YMg5Al9C10 [P1] | G₀W₀@r2SCAN | calculated Eg,dir − Eg (G0W0, no excitonic effects): 0.04 eV